DFT results

Lu2YF3Br6 (C2/m, monoclinic); rev-vdW-DF2; cell volume V (Z = 2) 664.0 Å³; volume per atom 27.67 Å³